First-principles data

Formula	Symmetry	Functional	Remark	Magnetic moment [μB per formula unit]
HgSi3C3	Pm-3n	r²SCAN	-	0.00
B4O5S	P1	r2SCAN+rVV10	-	0.00
Ca2SnSe4	Cmmm	r2SCAN+rVV10	-	0.00
CoPtZn2	Fm-3m	r²SCAN	-	0.00
La3IrPt2Sn3	P-62m	r²SCAN	-	0.00
BaP3	P21/c	r2SCAN+rVV10	-	0.00
K2Mn3V2O8(CO3)	P63/m	r2SCAN+U	-	0.00
Ti3Co20B6	Fm-3m	r²SCAN	-	23.43
CuZnO2	Ima2	LDA	-	0.15
CdGa4As4S	R3m	optB86b-vdW	-	0.00
zinc aluminate	R3m	HSE06	-	0.00
monoclinic Cu2SiS3	Cc	r²SCAN	-	0.00
Y2TaS5	P2_1/m	r2SCAN+rVV10	-	0.00
Co7Si	Fm-3m	optB86b-vdW	-	9.41
hexagonal Cs2AgCrCl6	-	r2SCAN+U	-	0.00
LaY2P3	P63/mcm	r2SCAN+rVV10	-	0.00
W2MoMn3B4	Amm2	r²SCAN	-	0.00
IrCo	R-3m	WC	not the ground state	1.59
Ba14CoHf12TaO42	P3m1	r2SCAN+rVV10	-	0.00
In2CrF6	P-1	r2SCAN+U	-	0.00
Mg16PdTi15O48	R3	r²SCAN	-	0.00
Cu5Si2S7	Cc	r²SCAN	-	0.00
Ru2HfVN4	R3m	AM05	another spin order may be lower	1.00
Y3Au4Ga7	C2/m	r²SCAN	-	0.00
Y2SbTe5	Amm2	PBEsol	-	0.00
PbMgF6	Fm-3m	r²SCAN	-	0.00
DyCuAs2	P4/nmm	r²SCAN	4f moments left out	0.00
HgScPuO6	P-31c	r²SCAN	-	0.00
Fe2NbSi	Fm-3m	r²SCAN	-	0.00
LTT Nd2NiO4	-	r2SCAN+U	4f moments left out	0.00
MgAlVO4	Cmcm	r²SCAN	-	0.00
ScMn3Rh3P4	P-6m2	r²SCAN	-	0.00